Computed values

A Tm_Mg center in magnesite (MgCO₃) was studied in r²SCAN with HSE06 band edges, where its number of unpaired electrons outside 4f shells in charge state +1 equals 0.00, its number of unpaired electrons outside 4f shells in charge state 0 equals 1 and its number of unpaired electrons outside 4f shells in charge state -1 equals 0.00.
A Tb_Cs center in Cs₃Tb₂DyS₆ [C2/m] (Wyckoff position 4g (0, 0.33, 0)) was studied in r²SCAN+rVV10 with HSE06 band edges (remark: further charges may be stable), where its number of unpaired electrons outside 4f shells in charge state +2 equals 0.00 and its number of unpaired electrons outside 4f shells in charge state +1 equals 1.